DFT results

At the TASK level, ScGaN2 (R-3m) (at 8 GPa) shows an orientationally averaged effective hole mass (harmonic average) of 0.733 m₀.
At the r2SCAN+rVV10 level, Zn2(Se2O4)(SeO3) (Cm, no. 8) shows a formation energy of -1.0 eV per atom.
According to DFT-PBEsol, BeCuS2 (P-4m2, no. 115) has a lowest optical phonon frequency at Γ (imaginary shown as negative) of 152.4 cm-1.
At the DFT (r2SCAN) level, Ba6HgSn3Ta2O18 (I4/m) shows a magnetization M of 0.0 μ_B/atom.